SrTm2Se4 in Pnma, no. 62 by r2SCAN+rVV10 (remark: 4f moments left out) -> total spin moment 0.00 μB/formula unit
BaP2N4 in P-31m, no. 162 by DFT-r2SCAN -> net moment per formula unit 0.00 μB
TiTa2Nb2S8 in P-6m2, no. 187 by DFT-r2SCAN -> magnetic moment 0.3 μB per formula unit
PuHfO3 in Pnma, no. 62 by r2SCAN+U -> total spin moment 0.00 μB/formula unit
La3PdGa3Si2 in P-62m, no. 189 by DFT-r2SCAN -> total magnetic moment 0.00 μB per formula unit
Ba2V5Sb5 in I4/m, no. 87 by DFT-r2SCAN (remark: the magnetic order is undecided) -> net moment 0.00 μB/formula unit
Mn2Os2O9 in Fdd2, no. 43 by PBE+U -> total spin moment 0.00 μB per formula unit
TiCo2Be in Fm-3m, no. 225 by DFT-r2SCAN -> net magnetic moment 0.00 μB/formula unit
Mn2RhAuSb2 in P-4m2, no. 115 by PBEsol+SOC (remark: another spin order may be lower) -> net magnetic moment 8.03 μB per formula unit
Sr2La2HgZnTl2 in P-4m2 by DFT-r2SCAN -> magnetic moment 0.00 μB per formula unit
Ag2AuSb in I4/mmm, no. 139 by DFT-r2SCAN -> M_tot 0.00 μB per formula unit
CdGeN2 (cadmium germanium nitride) in I-42d, no. 122 by DFT-HSE06 -> net moment per formula unit 0.00 μB